Computed values

BEEF-vdW gives CuZn$_2$AlTe$_4$ in I$\bar{4}$2m, #121 a total spin moment of 0.00 μB/formula unit.
HSE06+D3 predicts that Cd$_4$(SH)S$_3$Cl in P2$_1$/m, #11 has a total spin moment of 0.00 μB/formula unit.
r2SCAN gives MnCo3Ga4 in P4/mmm a total spin moment of 1.86 μB/formula unit.
r2SCAN predicts that NaGaH$_4$ in P3$_1$21, #152 has a total spin moment of 0.00 μB/formula unit.
r2SCAN gives defect chalcopyrite HgGa$_2$S$_4$ a total spin moment of 0.00 μB/formula unit.
PBEsol predicts that TaRhCoZn in F$\bar{4}$3m, #216 (remark: other calculations of this phase find no net moment) has a total spin moment of 0.61 μB/formula unit.
PBEsol gives antifluorite Be2B in Fm-3m a total spin moment of 0.00 μB/formula unit.
SCAN predicts that Ba$_4$Sb$_2$O in Pcca, #54 has a total spin moment of 0.00 μB/formula unit.
r2SCAN+D4 gives BiOI in R$\bar{3}$m, #166 a total spin moment of 0.00 μB/formula unit.
r2SCAN+U predicts that Mn4Al2B4PoO12 in I-42m has a total spin moment of 0.00 μB/formula unit.
r2SCAN gives Ni2AuAg in C2/m (remark: another spin order may be lower) a total spin moment of 1.25 μB/formula unit.
PBE gives Nb$_9$Rh in P4/mmm, #123 a total spin moment of 0.00 μB/formula unit.
LDA gives MnCo2Ge in Fm-3m a total spin moment of 5.0 μB/formula unit.
r2SCAN predicts that V$_{14}$RuAs in Pm$\bar{3}$m, #221 has a total spin moment of 0.00 μB/formula unit.
r2SCAN gives SrMoN2 in P63/mmc a total spin moment of 0.00 μB/formula unit.
r2SCAN predicts that PrCuSb$_2$ in P4/nmm, #129 (remark: other calculations of this phase find no net moment) has a total spin moment of 2.15 μB/formula unit.
r2SCAN gives FeCo$_3$Ni$_4$ in Immm, #71 (remark: another spin order may be lower) a total spin moment of 11.02 μB/formula unit.
r2SCAN+U gives GaCrVF$_6$ in R3, #146 a total spin moment of 0.00 μB/formula unit.
r2SCAN gives Ca$_2$LuSe$_2$S in P$\bar{3}$m1, #164 a total spin moment of 0.00 μB/formula unit.
r2SCAN+rVV10 predicts that Ru2TiSn in I4/mmm has a total spin moment of 0.00 μB/formula unit.
r2SCAN predicts that V3Au2 in I4/mmm has a total spin moment of 0.00 μB/formula unit.
BEEF-vdW gives HfZrVNi in P4mm (remark: another spin order may be lower) a total spin moment of 0.71 μB/formula unit.
vdW-DF-cx gives tetragonal Fe$_2$B in I4/mcm, #140 a total spin moment of 3.5 μB/formula unit.
r2SCAN gives SiBN2 in P21/c a total spin moment of 0.00 μB/formula unit.